Calculated properties

r²SCAN predicts that La₃PtO₇ (Cmcm, #63) has an elastic constant C11 of 271 GPa, an elastic constant C12 of 107 GPa, an elastic constant C13 of 116 GPa, an elastic constant C22 of 159 GPa, an elastic constant C23 of 47.2 GPa and an elastic constant C33 of 213 GPa. r²SCAN gives ScTi₂Al (Cmcm, #63) a free-carrier plasma frequency of 1.69 eV, an rms electron group velocity at EF of 1.68 ×10⁵ m/s, a ρ0λ product of 31.4 ×10⁻¹⁶ Ω m², a plasma frequency along the direction where it is lowest of 1.62 eV, an ωp,max of 1.76 eV and a figure of merit ρλ along the optimal transport axis of 29.8 ×10⁻¹⁶ Ω m². GGA-PBEsol predicts that A15 Mo3Pt (Pm-3n) (+1% biaxial strain in the (001) plane) has a mean density of states in a window of roughly ±0.2 eV centred on EF of 1.046 states/eV per atom, an E_strained − E_unstrained of 5.102 meV/atom and an average in-plane stress (σxx + σyy)/2 (tensile > 0) of 5.467 GPa. r²SCAN+rVV10 predicts that MgHg₂CdS₄ (I4̄2m, #121) has a modulus of rigidity (G) of 15 GPa and a modulus of elasticity in tension of 42 GPa. r²SCAN predicts that Ce3NdPm2N6 (C2/m) has a net magnetization M excluding the 4f moments of neodymium and promethium of 0.00 μB per formula unit. r²SCAN+rVV10 predicts that SnO₂ (100) (P4₂/mnm) with a CaCN₂ (112̄0) (R3̄m) overlayer has a work of separation per unit area of 0.775 J m-2, a shortest nearest-neighbor distance across the interface of 2.18 Å and an interface dipole (ID) of -1.84 eV. HSE06 with spin–orbit coupling gives electrons in the conduction band of LaOSe (Cmce, #64) a Seebeck coefficient at 300 K and a carrier concentration of 1e+18 cm⁻³ of -698 μV/K, a Seebeck coefficient at 300 K and a carrier concentration of 1e+19 cm⁻³ of -500 μV/K, a Seebeck coefficient at 300 K and a carrier concentration of 1e+20 cm⁻³ of -304 μV/K and a Seebeck coefficient at 300 K and a carrier concentration of 1e+21 cm⁻³ of -118 μV/K. r²SCAN predicts that TaVO₅ (P4/n, #85) (at 600 K) has a cubic force at classical thermal amplitudes (% of harmonic) of 20, a 100 × τ_4ph⁻¹/τ_total⁻¹ for heat-carrying modes of 19 and a percent of lattice heat conduction due to interband phonon tunneling of 20. HSE06 gives K3MoF6 (Fm-3m) a computed minimum vertical gap between the valence and conduction bands of 3.63 eV. r²SCAN+U gives ponomarevite (K₄Cu₄OCl₁₀) a magnetic moment per atom of 0.00 Bohr magnetons per atom. r²SCAN gives Mg₂Pt₅Sn (Pbam, #55) a Fermi-level DOS including spin-orbit effects of 0.14 per eV per atom. r²SCAN gives Ag₆InF₁₂ (R3̄, #148) an effective density of states at the valence band edge at 300 K of 1.1e+21 cm^-3, an energy separation to the next valence band of the same spin of 0.00 eV and a magnitude of the VBM offset between spin channels of 0.38 eV. r²SCAN predicts that Sc₃ZrCu₈ (P3m1, #156) has a nearest-neighbour spacing d(Cu–Cu) of 2.49 Å, a shortest Sc–Cu bond length of 2.84 Å and a shortest Zr–Cu bond length of 2.89 Å. BLYP predicts that rutile ZnF₂ (P4₂/mnm, #136) has an εs of 8.8. r²SCAN+rVV10 shifted to the HSE06 gap predicts that Na₃PrY₂Te₆ (C2/m, #12) (remark: 4f levels left out) has a computed absorption onset relative to the band gap of 1.00 eV, an E_onset (direct absorption, α = 10/μm) of 2.88 eV, an α at 589 nm (direct transitions only) of 0.00 per μm and a η_max of an ideal 0.5 μm thick solar cell (direct transitions only) of 5.1 %. GGA-PBEsol predicts that CrSbF₆ (R3̄, #148) (on the lattice of MoSbF6) has a minimum optical phonon frequency ω_min at the Γ point (imaginary modes negative) of 51.63 cm-1. DD-RSH-CAM predicts that LiZnP (F-43m) (-2% biaxial strain in the (111) plane) has a computed Eg of 1.83 eV. Experimentally, unstrained LiZnP (half-Heusler, F-43m) has a band gap of 2.04 eV. r²SCAN predicts that NaSr₂Nb₅O₁₀ (Pmc2₁, #26) has a mass density of 5.88 g/cm³, an energy above the convex hull of competing phases of 20 meV/atom and a cohesion energy of 6.40 eV per atom. rVV10 predicts that BeZn₃At₈ (C2, #5) has a largest normal-mode wavenumber at the simulation cell's Brillouin-zone center of 363.5 cm-1 and an alloy formation enthalpy from the Ibam parent compounds BeAt₂ and ZnAt₂ of 4.854 meV/atom. HISS gives CaAu₂P (Cm, #8) a mean density of states in a window of roughly ±0.2 eV centred on EF of 0.352 states/eV per atom and an average band velocity magnitude at EF of 5.395 10⁵ m/s. HSE06 gives Fr₂CuF₅ (P4/mmm, #123) a computed Eg of 2.21 eV. r²SCAN gives LaYRhPt (Amm2, #38) an electronic DOS at the Fermi energy of 0.54 per eV per atom. r²SCAN predicts that La5Sc4Sn4 (I4/m) has a Sc local moment of 0.33 μB and a Sn local moment of -0.06 μB. r²SCAN predicts that NbGe (Pnma, #62) has a magnetic moment per atom of 0.00 Bohr magnetons per atom.